1T-vanadium(IV) selenide / PBE+U (remark: in the listed cell's axes, as a mean over any domains of the calculated C2/m structure) / C11 72.9 GPa / C12 26.6 GPa / C13 1.55 GPa / C33 2.9 GPa / C44 0.95 GPa / C66 23.2 GPa
rhombohedral bismuth triselenide / B3LYP (remark: it relaxed far from the starting structure; from a calculation that gave no moduli) / C11 48.8 GPa / C12 12.1 GPa / C13 0.3 GPa / C33 0.3 GPa / C44 0.1 GPa / C66 18.4 GPa
NaCl-type neptunium phosphide / r2SCAN (remark: doubtful) / C11 211.2 GPa / C12 102.0 GPa / C44 -14.68 GPa
L12 Ni₃Co (Pm3̄m, no. 221) / HSE06 (remark: doubtful: the cell is unstable against strain in DFT) / C11 18.34 GPa / C12 268.3 GPa / C44 10.04 GPa
magnesium aluminum oxide (MgAl₃O) (Pm3̄m, no. 221) / PBEsol (remark: doubtful: the cell is unstable against strain in DFT) / C11 42.97 GPa / C12 77.41 GPa / C44 -72.40 GPa
sodium scandium oxide (NaScO₂) (R3̄m, no. 166) / B3LYP (remark: doubtful: the cell is unstable against strain in DFT) / C11 202.8 GPa / C12 55.76 GPa / C13 29.27 GPa / C33 294.5 GPa / C44 -26.74 GPa
VRh (Pm-3m) / PBEsol (remark: doubtful: the cell is unstable against strain in DFT) / C11 156.6 GPa / C12 266.3 GPa / C44 97.31 GPa
CsBrF₂ (R3̄m, no. 166) / r2SCAN / C11 20.63 GPa / C12 13.23 GPa / C13 10.99 GPa / C33 12.86 GPa / C44 -0.40 GPa